First-principles data

Formula	Method	Remark	Result
amorphous Si74N17O9 at 2.383 g/cm³	r²SCAN+rVV10	a learned potential made the glass	average Born effective charge of N -3.22 e; average Born effective charge of O -2.35 e; average Born effective charge of Si 1.03 e
a-Ti₁₃.₄Zr₉.₉Y₇.₄Lu₄.₆O₆₄.₇	r²SCAN+rVV10	a learned potential made the glass	average Born effective charge of Lu 3.93 e; average Born effective charge of O -2.53 e; average Born effective charge of Ti 4.79 e; average Born effective charge of Y 4.06 e; average Born effective charge of Zr 5.15 e
amorphous Ge25As17Se44Te14	r²SCAN+rVV10	a learned potential made the glass	average Born effective charge of As 0.85 e; average Born effective charge of Ge 2.30 e; average Born effective charge of Se -1.40 e; average Born effective charge of Te -0.77 e
a-Si₂₀.₅Ca₆.₃P₅.₉Al₂.₁O₆₅.₂	r²SCAN+rVV10	a learned potential made the glass	average Born effective charge of Al 2.75 e; average Born effective charge of Ca 2.38 e; average Born effective charge of O -1.64 e; average Born effective charge of P 3.39 e; average Born effective charge of Si 3.22 e